According to r2SCAN, In₆Ag₁₂Mg (R3̄) has a number of electrons in occupied 4d states per Ag atom of 9.8, an occupied Ag 4d band center relative to the Fermi level of -5.05 eV, a number of electrons in occupied 5s states per In atom of 1.4, an occupied In 5s band center relative to the Fermi level of -5.61 eV, a number of electrons in occupied 5p states per In atom of 2.5 and an occupied In 5p band center relative to the Fermi level of -2.97 eV. According to r2SCAN, La2Pt4Ga3Ge (P-4m2) has a number of electrons in occupied 4s states per Ga atom of 1.2, an occupied Ga 4s band center relative to the Fermi level of -6.87 eV, a number of electrons in occupied 4p states per Ga atom of 2.1, an occupied Ga 4p band center relative to the Fermi level of -3.33 eV, a number of electrons in occupied 4s states per Ge atom of 1.4 and an occupied Ge 4s band center relative to the Fermi level of -8.98 eV. At the r2SCAN+rVV10 level, PtCo₃Te₈ (C2/m) shows a number of electrons in occupied 5p states per Te atom of 4.1 and an occupied Te 5p band center relative to the Fermi level of -3.40 eV. According to r2SCAN, GaZnCa₂ (Fm3̄m) has a number of electrons in occupied 3d states per Zn atom of 10, an occupied Zn 3d band center relative to the Fermi level of -7.24 eV, a number of electrons in occupied 4s states per Ga atom of 1.6, an occupied Ga 4s band center relative to the Fermi level of -5.74 eV, a number of electrons in occupied 4p states per Ga atom of 3.5 and an occupied Ga 4p band center relative to the Fermi level of -1.19 eV.